| Compound | Space group | Functional | Remark | Result |
|---|---|---|---|---|
| Rb$_{2}$Ag$_{2}$ZrSe$_{4}$ | #21 | r²SCAN+rVV10 | - | volume of the unit cell (18 atoms) 529.9 Å³ |
| ZrTiV$_{4}$Mo$_{6}$ | #12 | r2SCAN | - | volume of the unit cell 365.0 Å³; number of formula units Z 2 |
| Ga$_{4}$P$_{3}$N | #215 | LDA | - | volume of the unit cell (Z = 1) 139.3 Å³; volume per atom 17.42 Å³ |
| La$_{8}$Ti$_{7}$IrNb$_{7}$MoO$_{48}$ | #1 | r²SCANh | - | volume of the unit cell (72 atoms) 902.2 Å³; volume per atom 12.53 Å³ |
| S | #152 | PBE | doubtful | volume of the unit cell (3 atoms) 102.0 Å³ |
| Ga$_{4}$Sn$_{3}$Pb | #121 | MACE-MPA-0 (machine-learned potential) | - | volume of the unit cell 392.9 Å³; number of formula units Z 2 |
| V6CN2 | P42/mnm | r2SCAN | - | volume of the unit cell 192.8 Å³; number of formula units Z 2 |
| ReCoP | #62 | MACE-MPA-0 (machine-learned potential) | - | volume of the unit cell (12 atoms) 140.6 Å³ |
| LaN$_{2}$ | #15 | r2SCAN | - | volume of the unit cell 175.8 Å³; number of formula units Z 4; volume per atom 14.65 Å³ |
| TaBO$_{4}$ | #141 | HSE06 | - | volume of the unit cell (24 atoms) 211.2 Å³ |
| Te | #5 | PBE | - | volume of the unit cell (6 atoms) 210.7 Å³ |
| HfZrSnSe$_{6}$ | #156 | SevenNet-0 (machine-learned potential) | - | volume of the unit cell 224.0 Å³; number of atoms in the cell 9 |
| C11H16N2O3 | P-1 | r²SCAN+rVV10 | - | volume of the unit cell (64 atoms) 515.2 Å³ |
| Zr7Pd13 | C2/m | BEEF-vdW | - | volume of the unit cell 717.2 Å³; number of atoms in the cell 40; volume per atom 17.93 Å³ |
| Sn$_{16}$O$_{31}$S | #42 | r²SCANh | - | volume of the unit cell (192 atoms) 2350 Å³; volume per atom 12.24 Å³ |
| CoGe$_{2}$ | #58 | PBEsol | - | volume of the unit cell 88.55 Å³; number of atoms in the cell 6; volume per atom 14.76 Å³ |
| NbSnTeS₂Se | Cm, no. 8 | rVV10 | - | volume of the unit cell (24 atoms) 653.1 Å³ |
| zinc-blende AlP | - | PBE+D3 | - | volume of the unit cell (8 atoms) 164.2 Å³ |
| Ca$_{4}$SiIBr$_{3}$ | #215 | PET-OMAD-S (machine-learned potential) | - | volume of the unit cell 330.8 Å³; number of formula units Z 1; volume per atom 36.76 Å³ |
| La$_{2}$CuSiAl$_{6}$ | #99 | PBEsol | - | volume of the unit cell 194.7 Å³; number of atoms in the cell 10 |
| Sn$_{3}$Ge$_{8}$Si | #156 | LDA | - | volume of the unit cell 300.7 Å³; number of atoms in the cell 12 |
| Ir$_{2}$MoSi | #123 | r2SCAN | - | volume of the unit cell (4 atoms) 55.40 Å³; volume per atom 13.85 Å³ |
| NbSiCSn | #25 | PBEsol | - | volume of the unit cell (Z = 1) 66.51 Å³ |
| B19 WIr | #51 | PBEsol | - | volume of the unit cell 58.84 Å³; number of atoms in the cell 4 |
| SrIn$_{2}$As$_{2}$ | #194 | PET-OMAD-S (machine-learned potential) | - | volume of the unit cell 278.6 Å³; number of atoms in the cell 10 |
| Rb$_{7}$Au$_{3}$W$_{2}$O$_{8}$ | #111 | r²SCAN+rVV10 | - | volume of the unit cell (20 atoms) 564.8 Å³ |
| Ga$_{2}$S$_{3}$ | #109 | PET-OMat-S (machine-learned potential) | - | volume of the unit cell (Z = 4) 507.3 Å³ |
| CeMnGe | #129 | SOGGA11 | - | volume of the unit cell 117.9 Å³; number of formula units Z 2; volume per atom 19.65 Å³ |
| Co3In2 | P-3m1 | TM | - | volume of the unit cell (5 atoms) 77.34 Å³; volume per atom 15.47 Å³ |
| Pb$_{4}$SnTeS$_{4}$ | #8 | PBEsol | - | volume of the unit cell (20 atoms) 535.3 Å³ |
| Mg$_{2}$Ag$_{5}$Al$_{3}$ | #12 | r2SCAN | - | volume of the unit cell (20 atoms) 359.8 Å³ |
| Ti$_{2}$Ge | #140 | vdW-DF2 | - | volume of the unit cell (12 atoms) 206.9 Å³ |